Calculated properties

Calculations on the yttrium hafnium nitride YHf5N6 (#12) with r2SCAN yield an interband part of Im ε(ω) at a photon energy of 3 eV of 0.57 and an interband part of Im ε(ω) at a photon energy of 5 eV of 2.8.

With r2SCAN, we obtain for Ba3In4Al2 intermetallic (#12) an occupation n_3p per Al atom of 2.5 and a mean energy of the filled aluminum 3p states measured from the Fermi level of -1.82 eV.

Calculations on PbPuO4 (Pbcm) with r²SCAN+U yield a shortest Pu–O distance of 1.84 Å and a shortest Pb–O distance of 2.46 Å.

Calculations on tetrachlorotitanium (#14) with PET-OMATPES (a learned potential that was trained on r²SCAN), at its own relaxed structure and not DFT's yield a formation energy from the elements of -1.82 eV atom⁻¹.